First-principles data

C₁₂H₁₀Cl₃P (C2/c, #15) | r2SCAN+rVV10 shifted to the HSE06 gap | zero-frequency electronic refractive index 1.85 | ε_∞ 3.42 | refractive index at 589 nm 1.90 | long-wavelength birefringence 0.154 | birefringence at a wavelength of 589 nm 0.177 | Abbe value 23
CoZrSi (Pnma, #62) | DFT-r2SCAN | average volume per atom 14.6 Å³ per atom
Au₂Ag₂CaBa (P-3m1, #164) | DFT-r2SCAN | average volume per atom 25.7 Å³ per atom
RbNp2F8 (C2/m) | r2SCAN+U | mean Bader atomic volume of rubidium 24.4 Å^3 | mean Bader atomic volume of neptunium 16.6 Å^3 | mean Bader atomic volume of fluorine 14.6 Å^3
Ag3FeV2O8 (C2/c) | r2SCAN+U | m_e*[100] 2.3 m_e | m_e* along b 7.3 m_e
Mg2C (Fm-3m) | DFT-HSE06 | lowest optical-branch frequency at the BZ center (negative for an imaginary mode) 381.4 cm^-1
β-SnS (Cmcm) | r2SCAN+rVV10 | mean Bader charge on tin atoms 1.04 e | mean Bader charge on sulfur atoms -1.04 e
WNbC₂ (Pmm2, #25) | DFT-r2SCAN (remark: the magnetic order is undecided) | highest magnetic moment on any atom 0.07 μB | magnetization 0.08 T | magnitude of the spin polarisation P at the Fermi energy 15 % | energy of the lowest non-ferromagnetic order relative to the ferromagnetic state 1.3 meV per magnetic atom
NiLaGe (P6₃/mmc, #194) | RPA@r2SCAN (remark: doubtful: it includes the strain energy of another functional's geometry) | ΔH_f -0.69 eV per atom
AgPdO₅As (C2/c, #15) | DFT-r2SCAN | ε″ (interband, 3 eV) 3.9 | ε″ (interband, 5 eV) 3.2
Ir21B6Sn2 (Fm-3m) | SCAN+rVV10 | DOS near E_F (about ±0.4 eV) 0.596 states/eV per atom
Sn₃S₄Te₂ (P3m1, #156) | rev-vdW-DF2 | average volume per atom 25.8 Å³ per atom
La4MnOSe6 (P63mc) | DFT-r2SCAN | bulk-to-shear modulus ratio 2.32 | speed of longitudinal sound waves 4.15 km s⁻¹ | transverse speed of sound 2.17 km s⁻¹ | v_m 2.43 km s⁻¹ | Debye temperature θ_D 248 K | minimum lattice thermal conductivity κ_min 0.56 W/m·K
C₄H₁₀CaN₈O₆ (P-1, #2) | r2SCAN+rVV10 shifted to the HSE06 gap | zero-frequency electronic refractive index 1.77 | ε_∞ 3.12 | refractive index at 589 nm 1.84 | long-wavelength birefringence 0.515 | birefringence at a wavelength of 589 nm 0.661 | direct optical absorption onset E_onset at 1 μm⁻¹ 2.93 eV
Sr2Pd4GeP3 (P-4m2) | DFT-r2SCAN | ε″ (interband, 3 eV) 3.6 | ε″ (interband, 5 eV) 6.7
Rh₃PrC (Pm-3m, #221) | DFT-r2SCAN | room-temperature resistivity 25.0 micro-ohm cm
AgLaBaTe₂S (Cmcm, #63) | r2SCAN+rVV10 | EFG tensor eigenvalue V_zz for Ag -1.18 ×10²¹ V/m² | Ag quadrupolar asymmetry parameter η_Q 0.76 | EFG tensor eigenvalue V_zz for Ba 1.08 ×10²¹ V/m² | Ba quadrupolar asymmetry parameter η_Q 0.23 | magnitude of C_Q(Ba) 6.17 MHz | highest pure quadrupole resonance frequency of barium 3.11 MHz
Ag₂Mn₂AsS₆ (C2/m, #12), (1 1 0)-oriented surface, 15.2 Å thick layer | DFT-r2SCAN (remark: not the ground state; doubtful: it includes the strain energy of another functional's geometry) | surface energy σ 0.20 J m⁻²
KCdSeF (P63mc) | r2SCAN + spin-orbit coupling | SOC-induced valence-band spin splitting 0.00 meV | conduction band spin-splitting energy 0.00 meV | spin-splitting parameter α of the conduction band 0.19 eV Å
ilmenite-type TiSnO3 (R-3), self-trapped hole | r2SCAN+rVV10 (remark: no self-trapped carrier was found) | energy gain upon self-trapping 0.00 eV
Re₂VO₉ (Cmc2₁, #36) | r2SCAN+U+rVV10 and HSE06 (remark: signs depend on the cell's orientation) | e15 coefficient -0.13 C/m² | e24 coefficient 0.05 C/m² | e31 coefficient 0.11 C/m² | e32 coefficient 0.21 C/m² | e33 coefficient -0.13 C/m²
Cu₄Rh₁₁Nb₃ (Cmmm, #65) | DFT-r2SCAN | shear modulus G 123 GPa | E-modulus 314 GPa
SnP3 on H-terminated diamond(111) | r2SCAN with HSE06 band edges (remark: this method failed its lab check) | Schottky barrier height for electrons 4.82 eV | Schottky barrier height for holes 0.48 eV
RhRu₃ (Pmmn, #59) | DFT-r2SCAN | plasma frequency ω_p 7.00 eV | root-mean-square Fermi velocity 5.41 ×10⁵ m/s | electrical resistivity times electron MFP 5.76 ×10⁻¹⁶ Ω m² | minimum plasma frequency 6.72 eV | largest principal value of ω_p 7.30 eV | ρλ along the most favorable axis 5.04 ×10⁻¹⁶ Ω m²
Zr₃Ca₂O₈ (C2/m, #12), at a temperature of 600 K | DFT-r2SCAN | 50% quantile of the κ_L-weighted phonon frequency distribution for a 100 nm grain size 76 cm^-1 | 90% quantile of the κ_L-weighted phonon frequency distribution for a 100 nm grain size 263 cm^-1
MnPbCs₂Br₆ (P-3m1, #164) | DFT-HSE06 | lowest optical-branch frequency at the BZ center (negative for an imaginary mode) 12.49 cm^-1
Tl4O3 (P21/m), holes | HSE06 + spin-orbit coupling | thermopower at 300 K for a doping level of 1e+18 cm⁻³ 509 μV K⁻¹ | thermopower at 300 K for a doping level of 1e+19 cm⁻³ 314 μV K⁻¹ | thermopower at 300 K for a doping level of 1e+20 cm⁻³ 147 μV K⁻¹ | thermopower at 300 K for a doping level of 1e+21 cm⁻³ 64 μV K⁻¹
Zr₃Hf₃ScN₈ (R-3m, #166) | DFT-r2SCAN | ratio of absorption cross-section to particle volume for a small sphere suspended in water at wavelengths of 400 to 700 nm 14 μm²/μm³ | ratio of absorption cross-section to particle volume for a small sphere suspended in water at wavelengths of 700 to 1350 nm 27 μm²/μm³
Ta2MoN3 (R32), -1% uniaxial strain along [0001] | r2SCAN+SOC | average volume per atom 10.5 Å³ per atom
ordered Mg₀.₂₅Zn₀.₇₅S (Pm, #6), n-type carriers | HSE06 + spin-orbit coupling | thermopower at 900 K for a doping level of 1e+18 cm⁻³ -442 μV K⁻¹ | thermopower at 900 K for a doping level of 1e+19 cm⁻³ -249 μV K⁻¹ | thermopower at 900 K for a doping level of 1e+20 cm⁻³ -93 μV K⁻¹
orthoferrosilite (FeSiO₃) | RPBE | ΔH_f -1.89 eV per atom [observed: formation enthalpy = -2390.4 kJ/mol for Fe2Si2O6 (ferrosilite, 298 K)]
RhGaZn₃O₆ (R3m, #160) | DFT-r2SCAN | incompressibility 184 GPa